DFT results

Pt1 Te1 in R-3m (+2.4% axial strain along [1-100] at fixed cross-section) was studied in rev-vdW-DF2, where its near-Fermi-level density of states (DOS, window half-width ≈ 0.2 eV) equals 0.519 states/eV per atom, its average band velocity magnitude at E_F equals 7.033 10⁵ m/s, its elastic strain energy equals 5.675 meV atom⁻¹ and its uniaxial stress (tension positive) equals 2.977 GPa. Within LDA (VWN), Ag2 Ba1 Si2 in I4/mmm ((110)-plane biaxial strain: -2%) is found to have a near-Fermi-level density of states (DOS, window half-width ≈ 0.2 eV) of 0.380 states/eV per atom. In1 Ti5 in Cmmm (uniaxial [010] strain of +0.75%) was studied in r2SCAN, where its near-Fermi-level density of states (DOS, window half-width ≈ 0.2 eV) equals 1.271 states/eV per atom. Within HISS, Al1 Co1 Fe2 in F-43m is found to have a near-Fermi-level density of states (DOS, window half-width ≈ 0.2 eV) of 0.555 states/eV per atom, a degree of spin polarisation around E_F of -60.55 % and a max. atomic spin moment m_s of 3.025 Bohr magnetons. Within r2SCAN, As1 In5 N2 Sb2 in Cm is found to have a near-Fermi-level density of states (DOS, window half-width ≈ 0.2 eV) of 0.112 states/eV per atom. Within PBEsol+SOC, B1 Fe1 Y1 in P4/nmm ((001)-plane biaxial strain: +3%) is found to have a near-Fermi-level density of states (DOS, window half-width ≈ 0.2 eV) of 1.070 states/eV per atom and a max. atomic spin moment m_s of 0.020 Bohr magnetons. Within PBEsol, As1 B1 Ti2 in Cmcm is found to have a near-Fermi-level density of states (DOS, window half-width ≈ 0.2 eV) of 0.504 states/eV per atom, a polycrystalline shear modulus in the Voigt-Reuss-Hill approximation of 104.7 GPa, an isotropic Young's modulus in the Voigt–Reuss–Hill (VRH) scheme of 249.0 GPa, a VRH Poisson's ratio of 0.190, a v_L (polycrystal) of 6.949 km/s and an isotropic aggregate V_S of 4.301 km/s. Within optB88-vdW, Al2 Ir3 Rh3 in Pmmm is found to have a near-Fermi-level density of states (DOS, window half-width ≈ 0.2 eV) of 0.939 states/eV per atom. Nb1 O2 in P-1 was studied in PBEsol, where its near-Fermi-level density of states (DOS, window half-width ≈ 0.2 eV) equals 0.262 states/eV per atom. Ir6 Nb1 W1 in P-6m2 was studied in r2SCAN+D3(BJ), where its near-Fermi-level density of states (DOS, window half-width ≈ 0.2 eV) equals 0.426 states/eV per atom. Within WC, Heusler FeCo2Ge in Fm-3m (+2.4% uniaxial strain along [110], other dimensions held) is found to have a near-Fermi-level density of states (DOS, window half-width ≈ 0.2 eV) of 1.102 states/eV per atom, an average band velocity magnitude at E_F of 2.128 10⁵ m/s, a degree of spin polarisation around E_F of -64.85 % and a max. atomic spin moment m_s of 2.840 Bohr magnetons. A (100) slab of Al3 Ga2 O8 in C2/m (9.0 Å thick film) was studied in OFR2, where its near-Fermi-level density of states (DOS, window half-width ≈ 0.2 eV) equals 0.612 states/eV per atom. T′-La2CuO4 ((110)-plane biaxial strain: +1%) was studied in AM05, where its near-Fermi-level density of states (DOS, window half-width ≈ 0.2 eV) equals 0.146 states/eV per atom. Within HSE06, Ru1 Sn2 in P4/mmm is found to have a near-Fermi-level density of states (DOS, window half-width ≈ 0.2 eV) of 0.228 states/eV per atom and an average band velocity magnitude at E_F of 4.451 10⁵ m/s. Within AM05, B1 Bi2 Ga1 In2 Sb2 in Pmm2 is found to have a near-Fermi-level density of states (DOS, window half-width ≈ 0.2 eV) of 0.121 states/eV per atom. Ni1 O2 in Fm-3m was studied in LDA, where its near-Fermi-level density of states (DOS, window half-width ≈ 0.2 eV) equals 0.762 states/eV per atom and its average band velocity magnitude at E_F equals 2.654 10⁵ m/s.